crystal	symmetry	case	method	remark	result
AgRhSe4	P2/m	-	DFT-r2SCAN	-	G 30.7 GPa; Young's modulus (Y) 75.7 GPa; ν 0.23; mass density 6.65 g cm⁻³; B 44.3 GPa; elastic anisotropy index Aᵁ 0.89
In3UI2Br6	C2/m	-	r2SCAN+U	-	NN In–I separation 2.81 Å; NN In–Br separation 2.86 Å; NN U–Br separation 2.87 Å
Mg5PdAu2In2	P4/mbm	-	DFT-r2SCAN	-	mean atomic volume 20.2 A^3/atom
K3La2BiS6	C2/m	-	r2SCAN+rVV10	-	average Bader volume of K 21.2 Å^3; average Bader volume of La 21.4 Å^3; average Bader volume of Bi 22.6 Å^3; average Bader volume of S 34.6 Å^3
Mg2InNbO6	R3	-	DFT-r2SCAN	signs depend on the cell's orientation	electro-optic tensor element r33 7.67 pm/V; electro-optic tensor element r51 2.30 pm/V; electro-optic tensor element r22 -0.85 pm/V; electro-optic tensor element r11 -0.42 pm/V; electro-optic tensor element r13 0.24 pm/V; electro-optic tensor element r41 -0.14 pm/V
C7H13N3O3	P2_1	-	r2SCAN+rVV10	-	single-crystal elastic constant C11 28.2 GPa; single-crystal elastic constant C12 4.8 GPa; single-crystal elastic constant C13 11.1 GPa; single-crystal elastic constant C22 22.7 GPa; single-crystal elastic constant C23 7.8 GPa; single-crystal elastic constant C33 43.0 GPa
Co8Pt3	C2/m	(100) facet, t_film = 7.8 Å	MEAM (force field)	-	surface formation energy 2.25 J m⁻²
Ta3SiN4	Pm-3m	(210) surface, ending in Ta2N2 over TaSiN2	DFT-r2SCAN	-	work function 3.89 eV
cubic BaF2(110) deposited on cubic FeSi(110)	-	-	r2SCAN+rVV10 with HSE06 band edges	-	valence band step from FeSi to BaF2 -4.99 eV; conduction band step from FeSi to BaF2 2.39 eV
Mg2NiCu3	R-3m	neutral Ni-on-Cu antisite, 24-atom cell	DFT (LDA)	-	mean density of states in a window of roughly ±0.4 eV centred on E_F 0.459 states/eV per atom
ordered In0.5Ga0.5Te	P-3m1	two-dimensional crystal, 2 layers thick	HSE06+D3	-	energy of cleavage 0.18 J m⁻²
Ta3NbP4	Imm2	(100) surface, 8.2 Å film	DFT-r2SCAN	-	surface formation energy 2.64 J m⁻²